Computed values

1. KEuMn2O6 [P4/mmm]: r2SCAN unit cell volume 106.8 Å³, number of formula units Z 1
2. K2NiP2 [Cmcm]: r2SCAN unit cell volume 460.6 Å³, number of formula units Z 4
3. Ta6V7 [R-3m]: r2SCAN unit cell volume (hexagonal axes) 607.7 Å³, number of atoms in the cell 39
4. ScAg2InS4 [P2/m]: HSE06 unit cell volume (8 atoms) 190.3 Å³, volume per atom 23.79 Å³
5. Pd2Ag2Zn [I4/mmm]: r2SCAN-L unit cell volume 158.0 Å³, number of atoms in the cell 10, volume per atom 15.80 Å³
6. NaGaTeO5 [C2/c]: r2SCAN unit cell volume 396.2 Å³, number of formula units Z 4
7. Cr3B4 [Immm]: HSE06 unit cell volume 119.1 Å³, number of atoms in the cell 14
8. LiNbO3-type zinc metatitanate [R3c]: vdW-DF3-opt2 unit cell volume (hexagonal axes) 309.9 Å³, number of formula units Z 6
9. potassium hexafluorotantalate [R-3]: HSE06 unit cell volume (hexagonal axes) 399.8 Å³, number of formula units Z 3, volume per atom 16.66 Å³
10. MnFeCo3Ni3 [Cccm]: MEAM (force field) unit cell volume 359.9 Å³, number of atoms in the cell 32
11. B2 CoAl [Pm-3m]: LDA unit cell volume 21.67 Å³, number of formula units Z 1
12. ZrTiS3Se [Cm]: LDA unit cell volume 238.5 Å³, number of formula units Z 2
13. In2GaAs3 [I-4m2]: PBEsol unit cell volume 316.0 Å³, number of formula units Z 2
14. Ru3Ga2Al [P4/mmm]: r2SCAN unit cell volume (Z = 1) 80.40 Å³
15. Sr2NiZn4Ga3 [P-4m2]: r2SCAN unit cell volume (10 atoms) 194.9 Å³
16. KPrS2 [R-3m]: r2SCAN+rVV10 unit cell volume (hexagonal axes) 335.2 Å³, number of formula units Z 3, volume per atom 27.93 Å³
17. Cu2GeSe3 [Cm]: PBEsol unit cell volume 515.9 Å³, number of formula units Z 4, volume per atom 21.50 Å³
18. AuSbSn [F-43m]: PET-OMAD-S (machine-learned potential) unit cell volume (12 atoms) 305.4 Å³
19. lithium [Im-3m]: PBEsol unit cell volume (2 atoms) 40.66 Å³
20. MoGeSi [Cmmm]: PBE unit cell volume 173.8 Å³, number of formula units Z 4, volume per atom 14.49 Å³
21. MgRh2Bi [P4/nmm]: PBEsol unit cell volume (8 atoms) 155.9 Å³, volume per atom 19.49 Å³
22. GaAlP2 [P3m1]: PBE unit cell volume 83.49 Å³, number of atoms in the cell 4
23. KLiO [P4/nmm]: r2SCAN unit cell volume (6 atoms) 106.0 Å³
24. 2H-WS2 [P63/mmc]: rev-vdW-DF2 unit cell volume 107.6 Å³, number of atoms in the cell 6
25. CdMgTe2 [P3m1]: PBE unit cell volume 566.1 Å³, number of atoms in the cell 16, volume per atom 35.38 Å³
26. Zr3GeO8 [I-42m]: rigid-ion Morse (force field) unit cell volume (Z = 2) 265.9 Å³, volume per atom 11.08 Å³
27. In4Sn4BiSb3 [P3m1]: PET-MAD-S 1.6 (machine-learned potential) unit cell volume 361.1 Å³, number of atoms in the cell 12
28. Ta8Co [I4/mmm]: PBEsol unit cell volume (Z = 2) 302.0 Å³, volume per atom 16.78 Å³
29. TiAg15 [P4/mmm]: r2SCAN unit cell volume 277.1 Å³, number of atoms in the cell 16
30. Ti6Mo2CuNi3 [I4mm]: HSE06 unit cell volume (24 atoms) 344.2 Å³, volume per atom 14.34 Å³
31. europium hexaboride [Pm-3m]: r2SCAN+D4 unit cell volume 70.98 Å³, number of atoms in the cell 7
32. antifluorite rubidium sulfide [Fm-3m]: PBEsol unit cell volume 452.7 Å³, number of atoms in the cell 12